Simulation summary

compound; symmetry; theory; result
HfPdZn₁₁; C2/m; r2SCAN meta-GGA; elastic tensor component C46 1.3 GPa
SrLa₂In₃; P4/mmm; r2SCAN meta-GGA; "unsigned quadrupole coupling constant (QCC) of La 18.0 MHz; highest-frequency La NQR line 3.85 MHz"
Na₂Fe(AsO₄)(CO₃); P2₁/m; r2SCAN+U; "formation energy relative to the convex hull 13 meV/atom; crystal density 3.15 g cm⁻³"
SrLaMnTaO6; Pc; r2SCAN+U; net spin moment 0.00 Bohr magnetons per atom
Mg₆AgAl₂; P6̄2m; r2SCAN meta-GGA; "shear modulus 24.8 GPa; tensile modulus 64.2 GPa; lateral contraction ratio ν 0.30; crystal density 2.83 g cm⁻³; bulk modulus of elasticity 51.6 GPa; AU 0.29"
Cr3Ga on AlN(10-10); -; r2SCAN meta-GGA; energy per unit interface area 3.10 J/m^2
RbAgCmTe₃; Cmcm; r2SCAN+rVV10; "average Rb Bader charge 0.79 e; average Ag Bader charge 0.02 e; average QTAIM charge on Cm 1.60 e; average Te Bader charge -0.80 e"
Mn₃Cr₂Ge₃O₁₂ garnet; -; r2SCAN+U; B0 151 GPa